Calculations on cubic RuSi2 (Fm-3m, no. 225) with r2SCAN yield a unit cell volume (12 atoms) of 179.7 Å³ and a volume per atom of 14.98 Å³.